Computed values

BaS3Ti (space group P6_3mc)
functional: HSEsol
net moment: 0.00 μB/formula unit